Q: What does time-dependent r2SCAN give for monoclinic Ca4ZnFe3Si8O24 in P2?
A: The energy loss at the strongest EEL peak by time-dependent density functional theory is 23.6 eV.

Q: What does time-dependent r2SCAN give for Hf3SnC in Cmcm?
A: The energy loss at the strongest EEL peak by time-dependent density functional theory is 18.4 eV.